Computed values

hexagonal YAgGe (space group P63mc, no. 186) was studied in DFT-r2SCAN, where its crystallographic density D_x equals 7.08 g/cc, its energy above the convex hull of competing phases equals 44 meV/atom, its crystal binding energy relative to isolated atoms equals 4.30 eV/atom and its electronic DOS g(E_F) equals 0.09 per eV per atom.
Within DFT-PBE, chalcopyrite-type BeSiP2 is found to have a crystallographic density D_x of 2.44 g/cc, an energy above the convex hull of competing phases of -134 meV/atom and a crystal binding energy relative to isolated atoms of 4.21 eV/atom.
Within DFT-r2SCAN, tetragonal Mn6CrO7 (space group I-4m2, no. 119) is found to have a crystallographic density D_x of 4.63 g/cc, an energy above the convex hull of competing phases of 99 meV/atom, a crystal binding energy relative to isolated atoms of 4.91 eV/atom and an electronic DOS g(E_F) of 0.12 per eV per atom.
Within DFT (LDA), hexagonal La3In (space group P63/mmc, no. 194) is found to have a crystallographic density D_x of 7.44 g/cc and an electronic DOS g(E_F) of 1.44 per eV per atom.
hexagonal LuCo3B2 (space group P6/mmm, no. 191) was studied in DFT-r2SCAN, where its crystallographic density D_x equals 9.90 g/cc, its energy above the convex hull of competing phases equals 7 meV/atom, its crystal binding energy relative to isolated atoms equals 5.59 eV/atom and its electronic DOS g(E_F) equals 0.35 per eV per atom.
Within DFT-PBEsol, B1 SrTe is found to have a crystallographic density D_x of 4.941 g/cc, a mean nearest-neighbour distance of 3.307 Å, a lattice parameter along the a axis of 6.614 Å and an average of the 6 shortest interatomic distances from the Sr site of 3.307 Å. Measurements on it find a density of 4.83 g/cm³ (rock-salt) and a = 6.66 Å (NaCl type, 298 K).
rhombohedral WAsTe (space group R-3m, no. 166) was studied in r²SCAN+rVV10, where its crystallographic density D_x equals 9.57 g/cc, its energy above the convex hull of competing phases equals 54 meV/atom and its crystal binding energy relative to isolated atoms equals 4.70 eV/atom.
Within r²SCAN+rVV10, cubic SrSn3 (space group Pm-3m, no. 221) is found to have a crystallographic density D_x of 6.60 g/cc, an energy above the convex hull of competing phases of 45 meV/atom, a crystal binding energy relative to isolated atoms of 3.51 eV/atom and an electronic DOS g(E_F) of 0.24 per eV per atom.